With r2SCAN + SOC, we obtain for Ba8RhP3Cl4 in R-3m a r2SCAN+SOC band gap of 1.62 eV.